DFT results

Q: What does r2SCAN with HSE06 band edges give for LiHo3Ge2O8F2 (space group C2/c) (remark: only lower bounds)?
A: The p-type Fermi-level pinning energy relative to the valence band maximum is 2.68 eV and the n-type doping limit below the CBM is 1.79 eV.

Q: What does r2SCAN with HSE06 band edges give for ternary skutterudite Ge3Ir2S3 (space group R-3)?
A: The p-type Fermi-level pinning energy relative to the valence band maximum is -1.10 eV and the n-type doping limit below the CBM is 0.52 eV.

Q: What does r2SCAN with HSE06 band edges give for KAg5S3 (space group P-62c) (remark: only lower bounds)?
A: The p-type Fermi-level pinning energy relative to the valence band maximum is -0.04 eV and the n-type doping limit below the CBM is -0.39 eV.

Task: estimate the r2SCAN+rVV10 with HSE06 band edges result for chalcopyrite zinc tin antimonide.
Answer: p-type Fermi-level pinning energy relative to the valence band maximum -0.40 eV and n-type doping limit below the CBM -0.01 eV

Task: estimate the r2SCAN+rVV10 with HSE06 band edges result for BaGaAlTe4 (space group #125).
Answer: p-type Fermi-level pinning energy relative to the valence band maximum 0.11 eV and n-type doping limit below the CBM -0.38 eV

Task: estimate the r2SCAN with HSE06 band edges result for molybdenum dinitride (space group #194).
Answer: p-type Fermi-level pinning energy relative to the valence band maximum -1.81 eV and n-type doping limit below the CBM -0.63 eV

Q: What does r2SCAN+rVV10 with HSE06 band edges give for Bi4In2S9 (space group #165)?
A: The p-type Fermi-level pinning energy relative to the valence band maximum is 0.31 eV and the n-type doping limit below the CBM is 0.10 eV.

Q: What does r2SCAN+rVV10 with HSE06 band edges give for Ga4GeSb2Te (space group #121)?
A: The p-type Fermi-level pinning energy relative to the valence band maximum is -0.06 eV and the n-type doping limit below the CBM is 0.57 eV.

Task: estimate the r2SCAN+rVV10 with HSE06 band edges result for α-gallium germanium telluride.
Answer: p-type Fermi-level pinning energy relative to the valence band maximum -0.93 eV and n-type doping limit below the CBM 0.03 eV

Task: estimate the r2SCAN with HSE06 band edges result for LuBiO3 (space group #15).
Answer: p-type Fermi-level pinning energy relative to the valence band maximum 1.45 eV

Q: What does r2SCAN with HSE06 band edges give for 3C-gallium(III) phosphide?
A: The p-type Fermi-level pinning energy relative to the valence band maximum is -0.82 eV and the n-type doping limit below the CBM is -0.14 eV.

Q: What does r2SCAN with HSE06 band edges give for ordered In1.75Ga0.25O3 (space group #15)?
A: The p-type Fermi-level pinning energy relative to the valence band maximum is 1.10 eV and the n-type doping limit below the CBM is -2.03 eV.

Q: What does r2SCAN+rVV10 with HSE06 band edges give for 2H-tin(IV) sulfide (space group #164)?
A: The p-type Fermi-level pinning energy relative to the valence band maximum is 0.57 eV and the n-type doping limit below the CBM is -0.64 eV.

Task: estimate the r2SCAN with HSE06 band edges result for LaBiCu2O2Se2 (space group #99).
Answer: p-type Fermi-level pinning energy relative to the valence band maximum -0.38 eV and n-type doping limit below the CBM 0.23 eV

Task: estimate the r2SCAN with HSE06 band edges result for 2-manganese tetraphosphide.
Answer: p-type Fermi-level pinning energy relative to the valence band maximum -0.86 eV and n-type doping limit below the CBM -0.42 eV

Q: What does r2SCAN with HSE06 band edges give for tetragonal scheelite bismuth orthovanadate (space group #88) (remark: only lower bounds)?
A: The p-type Fermi-level pinning energy relative to the valence band maximum is 1.28 eV and the n-type doping limit below the CBM is 0.26 eV.